Computed values

- amorphous Ge15P15Se35Te35: r2SCAN+rVV10 (remark: a learned potential made the glass; its conductivities tend to be high) Cahill-Pohl minimum thermal conductivity at 300 K 0.25 W/m-K, Cahill–Pohl κ<sub>min</sub> in the high-temperature limit 0.25 W/m-K, longitudinal sound velocity v<sub>l</sub> 2.16 km/s, transverse sound velocity 1.18 km/s
- YScAg2S4 (space group Cmm2): HSE12s longitudinal wave velocity of the polycrystalline aggregate 4.990 km/s, v<sub>t</sub> (polycrystal) 2.712 km/s, Debye temperature from elastic constants 328.6 K
- alpha-Li<sub>3</sub>BO<sub>3</sub>, Ge<sub>B</sub>: r2SCAN with HSE06 band edges (remark: further charges may be stable) (1+/1-) transition level above the valence band 4.02 eV, (1+/1-) transition level below the conduction band 3.25 eV
- GeO<sub>2</sub> (10-11) [P3<sub>1</sub>21]/Sc<sub>2</sub>Te<sub>3</sub> (001) [Fddd]: r2SCAN+rVV10 with HSE06 band edges E<sub>v</sub>(GeO<sub>2</sub>) - E<sub>v</sub>(Sc<sub>2</sub>Te<sub>3</sub>) -4.53 eV, E<sub>c</sub>(GeO<sub>2</sub>) - E<sub>c</sub>(Sc<sub>2</sub>Te<sub>3</sub>) 0.57 eV
- BiB<sub>3</sub>O<sub>6</sub> (space group Pca2<sub>1</sub>), F<sub>O</sub>, at (0.21, 0.31, 0.54) on Wyckoff site 4a, growth optimized to form this defect: r2SCAN with HSE06 band edges (remark: further charges may be stable) defect formation energy E^f for a mid-gap Fermi level 0.15 eV
- Tl2Cu2SnS4 (space group Ibam): r2SCAN meta-GGA electron DOS mass m<sub>de</sub> 0.39 m₀, N<sub>c</sub> at 300 K 6.2e+18 cm⁻³, CB1–CB2 separation 1.20 eV, effective mass of holes 0.81 m₀, hole density-of-states effective mass 1.6 m₀, valence band effective density of states N<sub>v</sub> at 300 K 5e+19 cm⁻³
- BaBi2O6 (space group P-31m), (10-11) surface, ending in O over O and Bi, from the bulk band edges: r2SCAN meta-GGA CBM depth below vacuum 5.58 eV
- B-Ta<sub>2</sub>O<sub>5</sub>, V<sub>O</sub>, on the 8f position with (x, y, z) = (0.11, 0.45, 0.97): DD-RSH-CAM (remark: further charges may be stable) free-to-bound emission linewidth at 300 K (hole capture in charge state +1) 0.74 eV
- LaIr2Al9 (space group I41/amd): r2SCAN meta-GGA number of 3p electrons per aluminum atom in filled states 2.1, Al 3p-band center vs. E<sub>F</sub> (occupied states) -4.35 eV
- IrGe<sub>2</sub> (space group Fm-3m): BEEF-vdW heat of formation -0.18 eV/atom
- SrTaCu<sub>2</sub>As<sub>3</sub> (space group P222<sub>1</sub>): r2SCAN+rVV10 calculated energy band gap 0.00 eV
- Pd3Ag4 (space group Immm), (010) surface, 9.9 Å film: MS-PBEl density of states within about 0.2 eV of the Fermi energy 0.470 states/eV per atom
- Ag<sub>3</sub>TaS<sub>4</sub> (space group P-43m): r2SCAN and r2SCAN+rVV10 largest linear electro-optic coefficient 0.34 pm/V, (n³r)_max 3.28 pm/V, max. EO figure of merit n³r/ε<sub>r</sub> (ε<sub>r</sub> parallel to the field) 0.67 pm/V, n 2.135
- AgHg2AlS4 (space group I-42m): r2SCAN meta-GGA (remark: signs depend on the cell's orientation) piezoelectric stress coefficient e<sub>14</sub> -0.77 C/m2, piezoelectric stress coefficient e<sub>36</sub> -0.36 C/m2
- Ti<sub>3</sub>B<sub>4</sub> (001) [Immm]/ZnSnAs<sub>2</sub> (101) [I-42d]: r2SCAN+rVV10 (remark: this method failed a lab check: work of separation) ideal work of separation 2.22 J/m^2
- zinc blende GaP, interstitial O (O<sub>i</sub>) diffusion, q = 0: HSE06 hybrid DFT energy barrier for migration in three dimensions 2.51 eV